Simulation summary

* trigonal Ba3YBi2O9 (P-3m1, no. 164): r2SCAN meta-GGA absorption of a small sphere in water (400 to 700 nm) 7.3 μm²/μm³, absorption of a small sphere in water (700 to 1350 nm) 2.5 μm²/μm³
* tetragonal HfZr2Ru5B2 (P4/mbm, no. 127): r2SCAN meta-GGA absorption of a small sphere in water (400 to 700 nm) 7.4 μm²/μm³, absorption of a small sphere in water (700 to 1350 nm) 5.2 μm²/μm³
* hexagonal La3Ni2RhSn3 (P-62m, no. 189): r2SCAN meta-GGA absorption of a small sphere in water (400 to 700 nm) 12 μm²/μm³, absorption of a small sphere in water (700 to 1350 nm) 3.9 μm²/μm³
* tetragonal Ca5Ag2Al (I4/mcm, no. 140): r2SCAN meta-GGA absorption of a small sphere in water (400 to 700 nm) 48 μm²/μm³, absorption of a small sphere in water (700 to 1350 nm) 5.0 μm²/μm³